HSE06 run on antifluorite magnesium stannide in Fm-3m, interstitial lithium (Li_i) finished: transition level above valence band (+1/0) = 0.20 eV, transition level below conduction band (+1/0) = 0.00 eV
HSE06 run on chalcopyrite-ordered GaSb0.5As0.5, silicon replacing gallium (Si_Ga) finished: transition level above valence band (+1/0) = 1.07 eV, transition level below conduction band (+1/0) = 0.00 eV
r2SCAN with HSE06 band edges run on orthorhombic zinc selenite (ZnSeO3) in Pnma, oxygen monovacancy (V_O), site 8d at 0.19 0.08 0.37 (remark: further charges may be stable) finished: transition level above valence band (+2/+1) = 1.60 eV, transition level below conduction band (+2/+1) = 3.58 eV, transition level above valence band (+1/0) = 2.02 eV, transition level below conduction band (+1/0) = 3.15 eV, transition level above valence band (0/-2) = 3.31 eV, transition level below conduction band (0/-2) = 1.86 eV
r2SCAN with HSE06 band edges run on beta-strontium aluminate in P63, oxygen monovacancy (V_O), site 6c at 0.09 0.37 0.51 (remark: further charges may be stable) finished: transition level above valence band (+2/0) = 3.56 eV, transition level below conduction band (+2/0) = 2.27 eV
HSE06 run on ferroelectric lithium niobate, ruthenium replacing niobium (Ru_Nb) (remark: further charges may be stable) finished: transition level above valence band (+3/+2) = 0.77 eV, transition level below conduction band (+3/+2) = 4.35 eV, transition level above valence band (+2/+1) = 1.10 eV, transition level below conduction band (+2/+1) = 4.02 eV, transition level above valence band (+1/0) = 1.42 eV, transition level below conduction band (+1/0) = 3.70 eV
r2SCAN with HSE06 band edges run on orthorhombic BaGeOF4 in Pbcm, oxygen monovacancy (V_O) (remark: further charges may be stable) finished: transition level above valence band (+2/0) = 2.74 eV, transition level below conduction band (+2/0) = 3.53 eV, transition level above valence band (0/-2) = 4.64 eV, transition level below conduction band (0/-2) = 1.63 eV
DD-RSH-CAM run on monoclinic YSbSe3 in P21/m, interstitial hydrogen (H_i) finished: transition level above valence band (+1/-1) = 0.94 eV, transition level below conduction band (+1/-1) = 0.51 eV
r2SCAN with HSE06 band edges run on cubic strontium zirconium oxide Sr6ZrO8 in Fm-3m, oxygen self-interstitial (O_i) finished: transition level above valence band (+1/0) = 0.76 eV, transition level below conduction band (+1/0) = 4.54 eV, transition level above valence band (0/-1) = 2.96 eV, transition level below conduction band (0/-1) = 2.34 eV, transition level above valence band (-1/-2) = 3.50 eV, transition level below conduction band (-1/-2) = 1.79 eV
r2SCAN run on zinc-blende SiGe in F-43m, As on Si's site next to Sb on Si's site, an ordered alloy finished: transition level above valence band (+2/+1) = 0.62 eV
r2SCAN run on monoclinic zirconium dioxide, magnesium–yttrium complex (Mg_Zr–Y_Zr) finished: transition level above valence band (0/-1) = 0.45 eV, transition level above valence band (-1/-3) = 0.80 eV
r2SCAN run on m-hafnia, magnesium–tungsten complex (Mg_Hf–W_Hf) finished: transition level above valence band (0/-1) = 2.70 eV, transition level above valence band (-1/-2) = 3.31 eV, transition level above valence band (-2/-3) = 4.64 eV
HSE06 run on cubic ordered Ga0.25Al0.75Sb in P-43m, antimony-on-gallium antisite (Sb_Ga) (remark: further charges may be stable) finished: transition level above valence band (+2/+1) = 0.49 eV, transition level below conduction band (+2/+1) = 0.63 eV, transition level above valence band (+1/0) = 0.86 eV, transition level below conduction band (+1/0) = 0.27 eV
DD-RSH-CAM run on CaGa2As2 in R-3m, Se on As's site finished: transition level above valence band (+1/0) = 0.37 eV, transition level below conduction band (+1/0) = 0.01 eV
r2SCAN with HSE06 band edges run on tetragonal strontium magnesium molybdate, manganese replacing magnesium (Mn_Mg) finished: transition level above valence band (+5/+4) = 0.48 eV, transition level below conduction band (+5/+4) = 3.06 eV, transition level above valence band (+4/+3) = 0.78 eV, transition level below conduction band (+4/+3) = 2.77 eV, transition level above valence band (+3/+2) = 0.88 eV, transition level below conduction band (+3/+2) = 2.67 eV
DD-RSH-CAM run on Ca5ZnO6 in C2/m, La on Ca's site, site 4h at 0 0.17 0.5 finished: transition level above valence band (+1/-1) = 5.94 eV, transition level below conduction band (+1/-1) = 0.62 eV
HSE06 run on tetragonal Ba2MgGe2O7 in P-421m, interstitial hydrogen (H_i) finished: transition level above valence band (+1/-1) = 4.03 eV, transition level below conduction band (+1/-1) = 1.49 eV